DFT results

* tetragonal Al14Ca12O33 (#82): r2SCAN E_hull 17 meV/atom, cohesive energy 6.16 eV/atom, ρ_calc 2.69 g/cm³ [experimental value: Al14Ca12O33 (cubic, I-43d): density 2.69 g/cm³ (may contain some hydroxyl)]
* Y2Cl3 (C2/m): r2SCAN + SOC (remark: The undoped crystal's own electrons and holes change the coefficient by 10 μV/K or more up to 10¹⁸ per cm³ at 600 K and up to 10²⁰ at 900 K, and the second set's often at heavier doping and lower temperature too. Those values, of which some even have their sign reversed, hang on the gap, and on giving electrons and holes the same relaxation time. r2SCAN usually makes a gap too narrow. HSE06 gives these bands a gap of 1.22 eV) undoped electrical conductivity over relaxation time at 600 K 0.0034 ×10¹⁸ per Ω m s, undoped electrical conductivity over relaxation time at 900 K 0.075 ×10¹⁸ per Ω m s